First-principles data

- Cr2AlC MAX phase (space group P63/mmc), dilute P solute: r2SCAN (remark: it replaces Al; with a chemical potential of -0.51 eV for the replaced atom) heat of solution from its element -0.02 eV
- orthorhombic MnCoGe, gallium dissolved at low concentration: r2SCAN (remark: it replaces Ge; with a chemical potential of 0.0 eV for the replaced atom) heat of solution from its element 0.26 eV
- TiW₇ intermetallic (space group P4/mmm, No. 123), silicon dissolved at low concentration: r2SCAN (remark: it replaces W; with a chemical potential of -0.03 eV for the replaced atom) heat of solution from its element 0.43 eV
- L21 Rh₂CuSn, ruthenium dissolved at low concentration: r2SCAN (remark: it replaces Rh; with a chemical potential of -0.49 eV for the replaced atom) heat of solution from its element 0.57 eV
- europium zinc germanide EuZn₂Ge₂ (space group P4/nmm, No. 129), selenium dissolved at low concentration: r2SCAN (remark: it replaces Ge; with a chemical potential of -0.06 eV for the replaced atom) heat of solution from its element -0.64 eV